We ran r2SCAN+U on lanthanum magnesium nickel oxide (La₂MgNiO₆) (C2/m, no. 12) and found that its calculated lowest direct bandgap is 1.73 eV.

When Ca1 O6 Sr1 Ti1 Zr1 (F4̄3m, no. 216) is calculated with r2SCAN meta-GGA, the calculated lowest direct bandgap is 2.94 eV.

We ran HSE06 hybrid DFT on thallium gold sulfide (TlAu₃S₂) (Ima2, no. 46) and found that its calculated lowest direct bandgap is 1.57 eV.

When Rb3AgMg2Cl8 (P-3m1) is calculated with HSE06 hybrid DFT, the calculated lowest direct bandgap is 5.09 eV and the calculated Eg (with SOC) is 5.06 eV.